According to derived from a calculation of effective masses (r2SCAN on HSE06+D3's structure, without spin-orbit coupling), CuSi2I3 in P-3m1 has a mean hole mass within the layers in r2SCAN of 1.33 mₑ.